Calculated properties

With r2SCAN meta-GGA, we obtain for Si7C (No. 215) (at 300 K) an upper cut-off frequency enclosing 50% of the integrated spectral thermal conductivity κ(ω) of 114 cm-1 and an upper cut-off frequency enclosing 90% of the integrated spectral thermal conductivity κ(ω) of 211 cm-1.

With r2SCAN meta-GGA, we obtain for La2OS2 (No. 36) (at 300 K) an upper cut-off frequency enclosing 50% of the integrated spectral thermal conductivity κ(ω) of 47 cm-1 and an upper cut-off frequency enclosing 90% of the integrated spectral thermal conductivity κ(ω) of 150 cm-1.